First-principles data

According to r2SCAN, Ti12Ga3Al (space group P4/mmm, no. 123) has a total spin moment of 0.00 μB per formula unit.

According to r2SCAN, Lu3PbC (space group Pm-3m, no. 221) has a total spin moment of 0.00 μB per formula unit.

According to PBEsol, Zr6FeBi2 (space group P-62m, no. 189) has a total spin moment of 0.00 μB per formula unit.

At the r2SCAN0 level, hauerite (MnS2) (space group Pa-3) (remark: in its own antiferromagnetic order) shows a total spin moment of 0.00 μB per formula unit.